Calculated properties

## Mg1 Pd2 Zr1 in P6₃/mmc
PET-OMAD-S (machine-learned potential) results
softest optical mode frequency at q = 0 (negative if unstable): 70.92 cm^-1